First-principles data

[DFT (r2SCAN)] TbGa3 [P6_3/mmc]: superconducting transition temperature for μ* = 0.10 without 4f moments = 0.24 K, superconducting transition temperature for μ* = 0.16 without 4f moments = 0.00 K
[DFT (r2SCAN)] HoNi4B [P6/mmm]: superconducting transition temperature for μ* = 0.10 without 4f moments = 0.00 K, superconducting transition temperature for μ* = 0.16 without 4f moments = 0.00 K